First-principles data

[r²SCAN+rVV10] AgMgAlCl6 (No. 149): net magnetic moment = 0.00 μB per formula unit
[DFT-PBEsol] CsBa6Zr7O21 (No. 148): net magnetic moment = 0.00 μB per formula unit